magnesium tantalum oxide (Mg2Ta2O7) (P-1), at 600 K / r2SCAN / κ_ph ∥ a 2.2 W/m-K / κ_L along b 2.4 W/m-K / lattice thermal conductivity along [001] 2.4 W/m-K
Ba2Ag2SbP (P-6m2), at 300 K / r2SCAN+rVV10 (remark: These force constants put the top of the spectrum at 240 cm⁻¹, where frozen waves give 228, so the fit is doubtful) / κ_ph ∥ a 2.0 W/m-K / κ_L along b 2.0 W/m-K / lattice thermal conductivity along [001] 1.7 W/m-K
RuTa2O7F (Cmmm), at 600 K / r2SCAN / κ_ph ∥ a 5.7 W/m-K / κ_L along b 6.2 W/m-K / lattice thermal conductivity along [001] 9.1 W/m-K
magnesium iron platinum oxide (Mg2FePtO6) (R3), at 300 K / r2SCAN+U / lattice thermal conductivity 9.2 W/m-K / κ_L (isotopically pure) 9.2 W/m-K / κ_lat (grain size 100 nm) 5.3 W/m-K / phonon thermal diffusivity 3.1 mm²/s / isochoric heat capacity Cv 3.00 MJ/(m³ K) / anharmonic phonon linewidth as a percentage of phonon frequency (weighted by heat capacity) 1.6
zinc chromium sulfide (ZnCr5S8) (I-4m2), at 600 K / r2SCAN / κ_ph ∥ a 5.8 W/m-K / κ_L along b 5.8 W/m-K / lattice thermal conductivity along [001] 5.4 W/m-K
perite PbBiO2Cl, at 300 K / r2SCAN / lattice thermal conductivity 2.7 W/m-K / κ_L (isotopically pure) 2.7 W/m-K / κ_lat (grain size 100 nm) 2.3 W/m-K / phonon thermal diffusivity 1.4 mm²/s / isochoric heat capacity Cv 1.87 MJ/(m³ K) / anharmonic phonon linewidth as a percentage of phonon frequency (weighted by heat capacity) 3.8
silver indium gallium telluride (AgInGa4Te8) (C2), at 300 K / r2SCAN+rVV10 / lattice thermal conductivity 2.6 W/m-K / κ_L (isotopically pure) 2.6 W/m-K / κ_lat (grain size 100 nm) 1.4 W/m-K / phonon thermal diffusivity 2.0 mm²/s / isochoric heat capacity Cv 1.27 MJ/(m³ K) / anharmonic phonon linewidth as a percentage of phonon frequency (weighted by heat capacity) 1.2
potassium lanthanum bismuth telluride (K2LaBiTe4) (P2/m), at 300 K / r2SCAN+rVV10 / κ_ph ∥ a 1.4 W/m-K / κ_L along b 1.8 W/m-K / lattice thermal conductivity along [001] 1.1 W/m-K